Calculated properties

Th3P4-type Zr₃N₄ was studied in r2SCAN+rVV10, where its cohesive energy E_coh equals 7.14 eV atom⁻¹.

cesium hafnium fluoride (Cs₂HfF₆) [P-3m1] was studied in r2SCAN+rVV10, where its cohesive energy E_coh equals 5.27 eV atom⁻¹.

L12 Cu3Au [Pm-3m] was studied in r2SCAN+rVV10, where its cohesive energy E_coh equals 4.09 eV atom⁻¹.

Within r²SCAN, KNb3O8 [Cmcm] is found to have a cohesive energy E_coh of 6.42 eV atom⁻¹.

Within r2SCAN+rVV10, strontium gallium sulfide (SrGa₂S₄) [Fddd] is found to have a cohesive energy E_coh of 4.29 eV atom⁻¹.

γ-CuI was studied in r2SCAN+rVV10, where its cohesive energy E_coh equals 2.96 eV atom⁻¹. In the lab, CuI (F-43m) shows a cohesive energy of 2.65 eV per atom.